First-principles data

crystal & symmetry & method & result \\
\hline
ZnGa & Pnma & DFT-r2SCAN & volume of the unit cell (8 atoms) 133.0 Å³; volume per atom 16.62 Å³ \\
ScAg5 & F-43m, No. 216 & DFT-PBEsol & volume of the conventional unit cell (Z = 4) 433.8 Å³ \\